DFT results

According to r²SCAN, LaNi (#62) has an energy width ΔE of the hyperbolic window of 0.00 eV and an average interband ε₂ between 800 and 2500 nm of 38.